DFT results

[r2SCAN+rVV10] Ni(001) on LaScO3(001) (orthorhombic perovskite structure) (remark: this method failed a lab check: a work of adhesion's change between two substrates): work of separation = 1.88 J/m², work of adhesion (at most twice the metal's surface energy) = 1.88 J/m², contact angle = 111 degrees
[r²SCAN] MnNi6Zn (P4/mmm): log moment slope with log volume = 0.69, hydrostatic bulk modulus = 191 GPa
[r2SCAN+rVV10] (N2H6)(C2O2N8) (P-1): energy above hull = 458 meV/atom, cohesive energy = 4.12 eV/atom, density = 1.97 g/cm³
[SCAN+rVV10] SrPdCu4 (P-6m2): density of states within about 0.2 eV of the Fermi level = 0.273 states/eV per atom